Computed values

ordered MoGe$_{0.25}$Sn$_{0.75}$ in #215 by PET-OMat-S (machine-learned potential) → volume of the unit cell 229.0 Å³, number of atoms in the cell 8
SmCuAs$_2$ in #129 by r²SCAN → unit cell volume (8 atoms) 155.0 Å³, volume per atom 19.38 Å³
Li$_6$Co$_7$Al$_{16}$ in #225 by GGA-PBEsol → cell volume V 1604 Å³, number of atoms in the cell 116
BeAl$_2$O$_4$ in #227 by GGA-PBE → unit cell volume (Z = 8) 468.2 Å³
RhAs$_3$ in #204 by r²SCANh → unit cell volume (Z = 8) 607.0 Å³
Ga3AlSeTeS4 in Cm by r²SCAN → unit cell volume (20 atoms) 481.1 Å³
Co3Ga2Ge2 in Immm by r²SCAN → unit cell volume (14 atoms) 181.9 Å³, volume per atom 12.99 Å³
Zn$_5$Si$_2$O$_8$(O$_2$) in #20 by r²SCAN → volume of the conventional unit cell (Z = 4) 838.4 Å³, volume per atom 12.33 Å³
PtGeSi in #189 by r²SCAN (remark: doubtful: it relaxed to a cell whose proportions differ from the given one's by over 8%) → unit cell volume (9 atoms) 154.0 Å³, volume per atom 17.11 Å³
RbCo(SeO4)2 in P-3 by r²SCAN+U → unit cell volume 183.7 Å³, number of formula units Z 1
Cu2O in Pn-3m by PBE+U → unit cell volume 81.64 Å³, number of formula units Z 2, volume per atom 13.61 Å³
Mg$_2$SbN$_3$ in #15 by PET-OMat-S (machine-learned potential) → unit cell volume 313.9 Å³, number of formula units Z 4
Al$_4$PAsSb$_2$ in #121 by LDA → cell volume V 392.9 Å³, number of formula units Z 2
Ca2Sn3O8 in C2/m by r²SCAN → unit cell volume (Z = 2) 360.4 Å³, volume per atom 13.86 Å³
arsenopyrite-type RhP$_2$ in #14 by r²SCAN → unit-cell volume 179.1 Å³, number of atoms in the cell 12
GdCrTeO$_6$ in #163 by r²SCAN+U → unit cell volume (18 atoms) 226.3 Å³, volume per atom 12.57 Å³